First-principles data

LiMgCu (space group I4mm), element: H | r2SCAN | avg. E<sub>bind</sub> of H inserted into the host: 0.45 eV